First-principles data

Within r2SCAN, Ti4FeSb2 (I4/mcm) is found to have a unit-cell volume (Z = 4) of 521.1 Å³.

Within r2SCAN+rVV10, chalcopyrite CdSnP2 (I-42d) is found to have a unit-cell volume (16 atoms) of 403.5 Å³.

Within HSE06, Ge3 Si6 Sn1 (R3m, rhombohedral) is found to have a unit-cell volume (hexagonal axes, 30 atoms) of 666.9 Å³.

tetragonal SrCuO<sub>2</sub> was studied in r2SCAN+D3(BJ)-ATM, where its unit-cell volume (Z = 1) equals 52.10 Å³ and its volume per atom equals 13.02 Å³.

Within PET-OMat-S (machine-learned potential), N2 Ta1 Zn1 (P4/mmm, tetragonal) is found to have a unit-cell volume (Z = 1) of 42.02 Å³.

BaCa3Se4 (Cmmm) was studied in r2SCAN, where its unit-cell volume equals 460.9 Å³ and its number of atoms in the cell equals 16.

Mg1 O3 Zn2 (P3m1, trigonal) was studied in MACE-MPA-0 (machine-learned potential), where its unit-cell volume (6 atoms) equals 74.12 Å³.

BaMg2Bi2 (C2/m) was studied in LDA, where its unit-cell volume equals 323.4 Å³ and its number of atoms in the cell equals 10.

Within r2SCAN+D3(BJ), paraguanajuatite (bismuth selenide) is found to have a unit-cell volume (hexagonal axes) of 435.0 Å³, a number of atoms in the cell of 15 and a volume per atom of 29.00 Å³.

B4N3P (P3m1) was studied in PET-OMat-S (machine-learned potential), where its unit-cell volume (8 atoms) equals 57.50 Å³.

Within PET-OMat-S (machine-learned potential), Au1 Ca1 Fe1 Si2 (I-4m2, tetragonal) (remark: not the ground state) is found to have a unit-cell volume of 173.8 Å³ and a number of formula units Z of 2.

Al1 F6 Sb1 (R-3, rhombohedral) was studied in r2SCAN, where its unit-cell volume (hexagonal axes, Z = 3) equals 324.7 Å³ and its volume per atom equals 13.53 Å³.

Within r2SCAN+rVV10, PtB2O4 (C2/c) is found to have a unit-cell volume (28 atoms) of 249.5 Å³.

Ag1 K2 Sb1 (Cmcm, orthorhombic) was studied in SevenNet-l3i5 (machine-learned potential), where its unit-cell volume (16 atoms) equals 564.9 Å³.

α-sodium cobalt oxide was studied in PET-OMat-S+D3(BJ) (machine-learned potential), where its unit-cell volume (hexagonal axes) equals 112.0 Å³, its number of atoms in the cell equals 12 and its volume per atom equals 9.333 Å³.

Within r2SCAN, Ba1 Co2 N3 Nb1 (P-4m2, tetragonal) is found to have a unit-cell volume of 401.5 Å³ and a number of atoms in the cell of 28.

Within r2SCAN, GaAl3NAs3 (P3m1) is found to have a unit-cell volume of 155.5 Å³ and a number of formula units Z of 1.

Hf1 N2 Ti1 (P4/mmm, tetragonal) was studied in PBE, where its unit-cell volume equals 42.90 Å³ and its number of atoms in the cell equals 4.

Cs1 F7 Sb2 (C2/c, monoclinic) was studied in r2SCAN, where its unit-cell volume equals 732.4 Å³, its number of atoms in the cell equals 40 and its volume per atom equals 18.31 Å³.

Within r2SCAN, lithium antimonate (LiSbO<sub>3</sub>) (R3c, rhombohedral) is found to have a unit-cell volume (hexagonal axes) of 306.9 Å³, a number of formula units Z of 6 and a volume per atom of 10.23 Å³.

As1 Cl9 Cs3 Sb1 (P3m1, trigonal) was studied in PBE+D3(BJ), where its unit-cell volume equals 444.2 Å³ and its number of atoms in the cell equals 14.

Within SevenNet-l3i5 (machine-learned potential), Fe1 Ge1 Rh1 (P-62m, hexagonal) is found to have a unit-cell volume (Z = 3) of 130.1 Å³.

As4 Ga5 Sb1 (R-3m, rhombohedral) was studied in r2SCAN, where its unit-cell volume (hexagonal axes) equals 597.7 Å³ and its number of formula units Z equals 3.

Ba2 Bi2 F2 Mg1 (P4/nmm, tetragonal) was studied in r2SCAN+rVV10, where its unit-cell volume equals 392.0 Å³, its number of atoms in the cell equals 14 and its volume per atom equals 28.00 Å³.

Within HSE06, Hg3 S1 Se2 (Cmc2<sub>1</sub>, orthorhombic) is found to have a unit-cell volume of 681.8 Å³, a number of atoms in the cell of 24 and a volume per atom of 28.41 Å³.

K2NaBi (P63/mmc) was studied in r2SCAN, where its unit-cell volume (8 atoms) equals 316.5 Å³.

Within OFR2, CsKH2Br4 (I422) is found to have a unit-cell volume of 482.5 Å³ and a number of atoms in the cell of 16.

Cl1 H4 O1 P1 (Cm, monoclinic) was studied in r2SCAN+D4, where its unit-cell volume (Z = 2) equals 185.1 Å³ and its volume per atom equals 13.22 Å³.

zinc oxalate (ZnC<sub>2</sub>O<sub>4</sub>) (C2/m, monoclinic) was studied in r2SCAN, where its unit-cell volume equals 145.3 Å³ and its number of formula units Z equals 2.

Within r2SCAN, As4 Ba1 Sc8 Se6 (P2<sub>1</sub>/m, monoclinic) is found to have a unit-cell volume (38 atoms) of 897.9 Å³.

Within PET-MAD-S 1.6 (machine-learned potential), Ga4SnSb2Te (Cm) is found to have a unit-cell volume of 1430 Å³ and a number of formula units Z of 6.

Within PBEsol, Ge1 Ti1 V1 (Pnma, orthorhombic) is found to have a unit-cell volume (12 atoms) of 175.4 Å³.